First-principles data

- BaSrMgH$_{6}$ [P3m1, No. 156]: TASK strong-absorption edge at α = 10 × 10⁴ cm⁻¹ 5.099 eV, reflectance (589 nm) 9.794 %, n(589 nm) 1.911, imaginary refractive index (589 nm) 0.000, n(193 nm) 2.391, imaginary refractive index (193 nm) 1.062
- Mg2C3 [Pnnm], at 3 GPa: GGA-PBEsol strong-absorption edge at α = 10 × 10⁴ cm⁻¹ 2.953 eV, reflectance (589 nm) 23.99 %, n(589 nm) 2.920, imaginary refractive index (589 nm) 0.000, n(193 nm) 1.767, imaginary refractive index (193 nm) 0.780
- SnPtS$_{4}$ [C2/m, No. 12]: rev-vdW-DF2 strong-absorption edge at α = 10 × 10⁴ cm⁻¹ 1.606 eV, reflectance (589 nm) 40.21 %, n(589 nm) 3.992, imaginary refractive index (589 nm) 1.336, n(193 nm) 1.951, imaginary refractive index (193 nm) 1.990
- rhombohedral potassium niobate: WC strong-absorption edge at α = 10 × 10⁴ cm⁻¹ 3.411 eV, reflectance (589 nm) 17.40 %, n(589 nm) 2.431, imaginary refractive index (589 nm) 0.000, n(193 nm) 1.204, imaginary refractive index (193 nm) 0.398 [observed: KNbO3 (Amm2): refractive index = 2.3]
- scandium arsenate (ScAsO$_{4}$) [P2$_{1}$/c, No. 14]: HSE strong-absorption edge at α = 10 × 10⁴ cm⁻¹ 5.238 eV, reflectance (589 nm) 11.66 %, n(589 nm) 2.037, imaginary refractive index (589 nm) 0.000, n(193 nm) 2.403, imaginary refractive index (193 nm) 0.559
- hafnium germanate (HfGeO$_{4}$) [Cmmm, No. 65], (100) plane strained biaxially by -3.6%, remaining dimensions unchanged: r²SCAN strong-absorption edge at α = 10 × 10⁴ cm⁻¹ 5.863 eV, reflectance (589 nm) 12.09 %, n(589 nm) 2.066, imaginary refractive index (589 nm) 0.000, n(193 nm) 2.584, imaginary refractive index (193 nm) 0.454
- Pb$_{2}$SnTi$_{3}$O$_{9}$ [Cmmm, No. 65]: evGW@r2SCAN strong-absorption edge at α = 10 × 10⁴ cm⁻¹ 4.154 eV, reflectance (589 nm) 20.87 %, n(589 nm) 2.682, imaginary refractive index (589 nm) 0.000, n(193 nm) 2.680, imaginary refractive index (193 nm) 1.630
- CuYS$_{2}$ [P$\bar{4}$m2, No. 115]: r2SCANh strong-absorption edge at α = 10 × 10⁴ cm⁻¹ 3.180 eV, reflectance (589 nm) 20.98 %, n(589 nm) 2.691, imaginary refractive index (589 nm) 0.000, n(193 nm) 2.362, imaginary refractive index (193 nm) 1.451
- Be$_{8}$CoIrAl$_{2}$ [P$\bar{4}$m2, No. 115]: r²SCAN strong-absorption edge at α = 10 × 10⁴ cm⁻¹ 1.088 eV, reflectance (589 nm) 48.55 %, n(589 nm) 4.746, imaginary refractive index (589 nm) 1.971, n(193 nm) 2.066, imaginary refractive index (193 nm) 2.608
- BaAgAlF$_{6}$ [P312, No. 149], pressurized to 1.5 GPa: r²SCAN strong-absorption edge at α = 10 × 10⁴ cm⁻¹ 6.804 eV, reflectance (589 nm) 3.869 %, n(589 nm) 1.490, imaginary refractive index (589 nm) 0.000, n(193 nm) 1.693, imaginary refractive index (193 nm) 0.051